DFT results

Within r2SCAN meta-GGA, HfRh5Al4 (P4/mmm) (remark: metallic, and in good metals electrons carry most of the heat) is found to have a bulk over shear modulus of 1.94, a longitudinal sound speed of 6.10 km/s, a transverse sound speed of 3.37 km/s, a mean sound speed of 3.76 km/s, a Debye temperature of 465 K and a minimum lattice thermal conductivity of 1.2 W/(m K). Within r2SCAN+rVV10, the (100) surface of Be4Te3Se (No. 115) is found to have a surface energy of 0.6 J/m². Within r2SCAN meta-GGA, CrIr4CuGa2 (No. 123) is found to have a plasma frequency of 3.43 eV, a rms Fermi velocity of 4.52 ×10⁵ m/s, a resistivity times mean free path of 20.4 ×10⁻¹⁶ Ω m², a lowest plasma frequency of 3.32 eV, a highest plasma frequency of 3.49 eV and a resistivity times mean free path along best axis of 18.9 ×10⁻¹⁶ Ω m². Within r2SCAN and r2SCAN+rVV10, K4Au6S5 (No. 190) is found to have an electronic permittivity of 4.96, an ionic permittivity of 2.57, a refractive index of 2.23, a birefringence of 0.171, a reflectance below the gap of 0.145 and an electronic polarisability of 52.6 Å³ per formula unit.